Computed values

| Formula | Space group | Functional | Result | experiment |
|---|---|---|---|---|
| Ga₄Au₃IrCa₂ | P4̄m2 | r2SCAN | distance to the convex hull 40 meV per atom; cohesive energy 3.91 eV/atom; total density of states (TDOS) at E_F 0.32 per eV per atom; band-structure Sommerfeld coefficient γ_band 7.6 mJ/(mol K²); ρ 9.81 g cm⁻³; ΔE_f with SOC -0.633 eV/atom | - |
| In₃Pt₁₂Mo | P4/mmm | r2SCAN | distance to the convex hull 0.0 meV per atom; cohesive energy 5.47 eV/atom; total density of states (TDOS) at E_F 0.55 per eV per atom; band-structure Sommerfeld coefficient γ_band 20.6 mJ/(mol K²); ρ 18.1 g cm⁻³; ΔE_f with SOC -0.383 eV/atom | - |
| InPd₂Gd₂ | P4/mbm | r2SCAN | distance to the convex hull 0.0 meV per atom; cohesive energy 4.60 eV/atom; total density of states (TDOS) at E_F 0.51 per eV per atom; band-structure Sommerfeld coefficient γ_band 5.95 mJ/(mol K²); ρ 9.50 g cm⁻³ | - |
| Re₄ThSi₂ | Pnnm | r2SCAN | distance to the convex hull 0.0 meV per atom; cohesive energy 7.03 eV/atom; total density of states (TDOS) at E_F 0.38 per eV per atom; band-structure Sommerfeld coefficient γ_band 6.23 mJ/(mol K²); ρ 14.62 g cm⁻³; ΔE_f with SOC -0.517 eV/atom | - |
| Al₃Zn₂La₃ | Cmcm | r2SCAN | distance to the convex hull 23 meV per atom; cohesive energy 3.64 eV/atom; total density of states (TDOS) at E_F 0.35 per eV per atom; band-structure Sommerfeld coefficient γ_band 6.64 mJ/(mol K²); ρ 5.30 g cm⁻³ | - |
| GaRh₂La₅ | I4/mcm | r2SCAN | distance to the convex hull 21 meV per atom; cohesive energy 4.79 eV/atom; total density of states (TDOS) at E_F 0.94 per eV per atom; band-structure Sommerfeld coefficient γ_band 17.68 mJ/(mol K²); ρ 7.23 g cm⁻³ | - |
| Sn₂GaSb | I4̄2d | r2SCAN+rVV10 | distance to the convex hull 82 meV per atom; cohesive energy 3.21 eV/atom; total density of states (TDOS) at E_F 0.007 per eV per atom; band-structure Sommerfeld coefficient γ_band 0.068 mJ/(mol K²); ρ 5.59 g cm⁻³; ΔE_f with SOC -0.021 eV/atom | - |
| Co2VGe | Fm-3m | r2SCAN | distance to the convex hull 37 meV per atom; cohesive energy 4.74 eV/atom; total density of states (TDOS) at E_F 0.73 per eV per atom; band-structure Sommerfeld coefficient γ_band 6.88 mJ/(mol K²); ρ 8.55 g cm⁻³ | - |
| TiB | Cmcm | r2SCAN | distance to the convex hull 0.0 meV per atom; cohesive energy 6.33 eV/atom; total density of states (TDOS) at E_F 0.46 per eV per atom; band-structure Sommerfeld coefficient γ_band 2.18 mJ/(mol K²); ρ 4.60 g cm⁻³ | TiB (Pnma): cohesive energy = 279 kcal/mol (298 K), Sommerfeld coefficient = 2.96 mJ/(mol K²); TiB (orthorhombic, Pnma): density = 4.56 g/cm³ (theoretical density) |
| GaIr₄La₂As₃ | P4̄m2 | r2SCAN | distance to the convex hull 30 meV per atom; cohesive energy 5.66 eV/atom; total density of states (TDOS) at E_F 0.57 per eV per atom; band-structure Sommerfeld coefficient γ_band 13.4 mJ/(mol K²); ρ 11.99 g cm⁻³; ΔE_f with SOC -0.863 eV/atom | - |
| ScNiSr₂PO₃ | P4/nmm | r2SCAN | distance to the convex hull 0.0 meV per atom; cohesive energy 5.65 eV/atom; total density of states (TDOS) at E_F 0.18 per eV per atom; band-structure Sommerfeld coefficient γ_band 3.28 mJ/(mol K²); ρ 4.79 g cm⁻³ | - |
| In₅Au₄Sr₂ | Immm | r2SCAN | distance to the convex hull 108 meV per atom; cohesive energy 3.16 eV/atom; total density of states (TDOS) at E_F 0.36 per eV per atom; band-structure Sommerfeld coefficient γ_band 9.3 mJ/(mol K²); ρ 9.56 g cm⁻³; ΔE_f with SOC -0.495 eV/atom | - |